DFT results

r2SCAN+rVV10 run on Cs2Ag2CdCl6 in R-3m finished: per-atom electron population of the occupied Cs(5p) states = 6.0, VBM-referenced center of mass of the occupied Cs 5p partial DOS = -6.96 eV, per-atom electron population of the occupied Ag(4d) states = 9.9, VBM-referenced center of mass of the occupied Ag 4d partial DOS = -2.18 eV, per-atom electron population of the occupied Cd(4d) states = 10, VBM-referenced center of mass of the occupied Cd 4d partial DOS = -7.18 eV
HSE12s run on Sc3Pd7(100) surface in #12, 7.0 Å thin film finished: calculated bandgap energy = 0.00 eV
B3LYP run on KY(TeO3)2 in #62, structure from r2SCAN relaxation finished: calculated Eg (direct) = 4.66 eV
MVS run on CsNbS2 in #187 (remark: doubtful) finished: electron band mass = 0.81 m₀
r2SCAN and r2SCAN+rVV10 run on Lu(OH)2Cl in #62 finished: static dielectric constant κ = 9.2
r²SCAN run on Rh3Sb in #221, 121Sb Mössbauer effect finished: Sb isomer shift relative to InSb = 1.74 mm/s, electric quadrupole interaction parameter eQV_zz for antimony = 0.00 mm/s
r²SCAN run on VP on ZnO(10-10) finished: interfacial energy σ = 0.43 J/m^2
r2SCAN+rVV10 run on C3N in #65 finished: C44 = 0.7 GPa, C55 = 1.2 GPa, C66 = 240 GPa
r²SCAN run on tetragonal garnet calcium metagermanate, temp. 300 K finished: frequency ω at which the normalized cumulative κL reaches 50% = 62 cm^-1, frequency ω at which the normalized cumulative κL reaches 90% = 141 cm^-1
r²SCAN run on Ag5PaS5 in #12 finished: VBM-referenced center of mass of the occupied S 3p partial DOS = -3.32 eV
r2SCAN+rVV10 with HSE06 band edges run on AuSn(10-10) (P63/mmc)/SrAl4O7(100) (C2/c) (remark: this method failed a lab check: a barrier's change between two metals on one substrate) finished: n-SBH = 2.68 eV, p-SBH = 2.91 eV
r2SCAN+rVV10 run on BaSbAs2 in C2/m finished: first-neighbor distance r(As–As) = 2.46 Å, Sb–As nearest-neighbor distance = 2.64 Å, Ba–As nearest-neighbor distance = 3.30 Å
r²SCAN run on Mg8ZnN6 in P63/mcm finished: zz component of the Zn electric-field-gradient tensor in its principal axis system = 20.4 ×10²¹ V/m², Zn quadrupolar asymmetry parameter ηQ = 0.00, absolute value of the nuclear quadrupole coupling constant of zinc = 60.1 MHz, highest zero-field quadrupole resonance frequency of the Zn nuclei = 18.0 MHz
r2SCAN+rVV10 run on ZnAlAsSe in #160 finished: calculated Eg (direct) = 2.00 eV
r2SCAN+rVV10 run on AlCr2Te4 in #227 finished: Al magnetic moment = 0.07 μ_B, Cr magnetic moment = 3.45 μ_B, Te magnetic moment = -0.11 μ_B
r2SCAN+rVV10 run on Ba2GeBi2 in #14 finished: convex hull distance ΔE_hull = 31 meV atom⁻¹, energy of cohesion = 3.58 eV per atom, crystallographic density Dx = 6.72 g/cm³, ΔEf with SOC = -0.859 eV per atom
r²SCAN run on W2Cu3Ga8 in #220 finished: C11 = 179 GPa, C12 = 96.9 GPa, C44 = 85.3 GPa
r2SCAN+SOC run on potassium triniobate (KNb3O8) in #59 finished: magnitude of the valence-band spin splitting = 0.00 meV, spin-splitting parameter α of the valence band = 0.00 eV Å, CB spin splitting = 0.00 meV, spin-splitting strength α in the conduction band = 0.00 eV Å
r2SCAN with HSE06 band edges run on rock-salt strontium oxide in #225, strontium vacancy defect, under the most favorable growth conditions for the defect finished: defect formation energy at mid-gap = 0.80 eV
r2SCAN with HSE06 band edges run on paracelsian-type SrGa2Si2O8, magnesium incorporated on the gallium sublattice, Wyckoff 4e, x = 0.43, y = 0.07, z = 0.73 finished: number of unpaired electrons (q = +1) = 2, number of unpaired electrons (q = 0) = 1, number of unpaired electrons (q = -1) = 0.00
Stillinger-Weber (force field) run on Zn4S3Se in #31 finished: wavenumber of the lowest-lying optical phonon at the Brillouin zone centre (negative if imaginary) = 87.99 cm^-1
r2SCAN+rVV10 run on Au3F8 in #14 finished: exfoliation energy = 26.1 meV Å⁻², exfoliation energy E_exf = 97 meV atom⁻¹, ionisation energy I of the free-standing layer = 8.14 eV
r²SCAN run on FrLaF4 in #62 finished: mean onsite force constant of the francium atoms = 55 N/m, mean onsite force constant of the lanthanum atoms = 209 N/m, mean onsite force constant of the fluorine atoms = 68 N/m
r²SCAN run on Na2MgCdCl6 in #146 finished: per-atom electron population of the occupied Cd(4d) states = 10, VBM-referenced center of mass of the occupied Cd 4d partial DOS = -6.36 eV, per-atom electron population of the occupied Cl(3p) states = 5.7, VBM-referenced center of mass of the occupied Cl 3p partial DOS = -1.08 eV
r2SCAN+rVV10 run on Ge2S3 in #148, -2% [0001] uniaxial strain finished: mean transverse strain ε_trans = 0.260 %
r²SCAN run on Zr5In3B in #193 finished: shear elastic modulus = 65.7 GPa, elastic modulus = 162 GPa, ν = 0.23, crystallographic density Dx = 7.23 g/cm³, bulk modulus under hydrostatic loading = 101 GPa, AU = 0.04
r²SCAN run on RuPdZnGa in #47 finished: mean Bader effective charge QB of Ru = -0.47 e, mean Bader effective charge QB of Pd = -0.52 e, mean Bader effective charge QB of Zn = 0.45 e, mean Bader effective charge QB of Ga = 0.53 e
r2SCAN+rVV10 run on copper(I) iodide (CuI) in #129 finished: ab-plane hole mass = 0.64 m₀, hole effective mass along c = 1.2 m₀ [experiment: CuI (F-43m): hole mass 1.4 m_e (from emission band temperature shift, exciton-electron collision emission); CuI (γ, F-43m): hole mass 1.4 m_e]
PBEsol+DMFT run on Ti2CuAl3 in #166, under biaxial strain of +2.25% in the (11-20) plane finished: highest long-lived on-site d-electron moment in the paramagnetic (PM) phase = 0.404 μ_B, largest unscreened (instantaneous) d-shell local moment = 1.691 μ_B, quasiparticle mass renormalization = 1.321
HSE run on BaNiO3 in Pm-3m finished: density of states within about 0.4 eV of the Fermi energy = 0.317 states/eV per atom, largest local magnetic moment (spin contribution) = 1.245 μ_B
r2SCAN+rVV10 run on Ta(110) in contact with Hf-terminated orthorhombic perovskite-type SrHfO3(010) (remark: this method failed a lab check: a work of adhesion's change between two substrates) finished: separation work = 1.93 J/m^2, adhesion energy Wad (capped at twice the metal's surface energy) = 1.93 J/m^2, equilibrium contact angle = 109 degrees
r2SCAN+rVV10 with HSE06 band edges run on ZnF2(100) (P42/mnm) on top of CuBS2(103) (I-42d) finished: ΔEv (ZnF2 relative to CuBS2) = -4.19 eV, ΔEc (ZnF2 relative to CuBS2) = -0.771 eV